DFT (r2SCAN) predicts that rhombohedral Si2B3P3 (space group R3m, No. 160) has a volume of the unit cell (hexagonal axes) of 325.2 Å³ and a number of atoms in the cell of 24.

PET-OMat-S (machine-learned potential) predicts that Ti3Co2NiSi3 (space group Cm) has a cell volume (18 atoms) of 263.8 Å³.

DFT (PBEsol) predicts that HfTa4Mo (space group Amm2) has a cell volume V (12 atoms) of 213.1 Å³.

DFT (r2SCAN) predicts that rhombohedral Ca3SiO5 (space group R3m, No. 160) has a unit-cell volume (hexagonal axes, 81 atoms) of 1103 Å³.